La$_{2}$TlGe$_{2}$ (space group No. 127) was studied in r2SCAN, where its electric field gradient V$_{zz}$ at Ge equals -10.6 ×10²¹ V/m², its (V$_{xx}$ − V$_{yy}$)/V$_{zz}$ at the Ge site equals 0.13, its magnitude of e²qQ/h at the Ge site equals 50.0 MHz and its frequency of the uppermost Ge NQR line equals 8.33 MHz. MnCu$_{4}$Au (space group No. 65) was studied in r2SCAN, where its electric field gradient V$_{zz}$ at Mn equals 1.85 ×10²¹ V/m², its (V$_{xx}$ − V$_{yy}$)/V$_{zz}$ at the Mn site equals 0.18, its magnitude of e²qQ/h at the Mn site equals 14.7 MHz and its frequency of the uppermost Mn NQR line equals 4.40 MHz. Ca$_{2}$H$_{3}$B$_{5}$O$_{11}$ (space group No. 5) was studied in r2SCAN, where its electric field gradient V$_{zz}$ at Ca equals -1.91 ×10²¹ V/m², its (V$_{xx}$ − V$_{yy}$)/V$_{zz}$ at the Ca site equals 0.46, its magnitude of e²qQ/h at the Ca site equals 1.88 MHz and its frequency of the uppermost Ca NQR line equals 0.395 MHz. RbNaMg$_{2}$As$_{2}$ (space group No. 99) was studied in r2SCAN+rVV10, where its electric field gradient V$_{zz}$ at Rb equals -1.13 ×10²¹ V/m², its (V$_{xx}$ − V$_{yy}$)/V$_{zz}$ at the Rb site equals 0.00, its magnitude of e²qQ/h at the Rb site equals 3.64 MHz, its frequency of the uppermost Rb NQR line equals 1.82 MHz, its electric field gradient V$_{zz}$ at Na equals 0.86 ×10²¹ V/m² and its (V$_{xx}$ − V$_{yy}$)/V$_{zz}$ at the Na site equals 0.00. NaMgTiCl6 (space group C2/c) was studied in r2SCAN+U, where its electric field gradient V$_{zz}$ at Na equals -0.21 ×10²¹ V/m², its (V$_{xx}$ − V$_{yy}$)/V$_{zz}$ at the Na site equals 0.56, its magnitude of e²qQ/h at the Na site equals 0.517 MHz, its frequency of the uppermost Na NQR line equals 0.272 MHz, its electric field gradient V$_{zz}$ at Mg equals 0.24 ×10²¹ V/m² and its (V$_{xx}$ − V$_{yy}$)/V$_{zz}$ at the Mg site equals 0.13. Within r2SCAN, Na$_{3}$PaGe$_{2}$S$_{6}$ (space group No. 12) is found to have an electric field gradient V$_{zz}$ at Pa of 17.9 ×10²¹ V/m², a (V$_{xx}$ − V$_{yy}$)/V$_{zz}$ at the Pa site of 0.05, an electric field gradient V$_{zz}$ at Ge of -0.69 ×10²¹ V/m², a (V$_{xx}$ − V$_{yy}$)/V$_{zz}$ at the Ge site of 0.04, a magnitude of e²qQ/h at the Ge site of 3.27 MHz and a frequency of the uppermost Ge NQR line of 0.545 MHz. Within r2SCAN, MgRh$_{2}$Ga (space group No. 123) is found to have an electric field gradient V$_{zz}$ at Ga of -2.00 ×10²¹ V/m², a (V$_{xx}$ − V$_{yy}$)/V$_{zz}$ at the Ga site of 0.00, a magnitude of e²qQ/h at the Ga site of 8.27 MHz and a frequency of the uppermost Ga NQR line of 4.14 MHz. Within r2SCAN+rVV10, C$_{7}$H$_{7}$IN$_{2}$O$_{3}$ (space group No. 2) is found to have an electric field gradient V$_{zz}$ at I of 109 ×10²¹ V/m², a (V$_{xx}$ − V$_{yy}$)/V$_{zz}$ at the I site of 0.04, a magnitude of e²qQ/h at the I site of 1820 MHz and a frequency of the uppermost I NQR line of 546 MHz.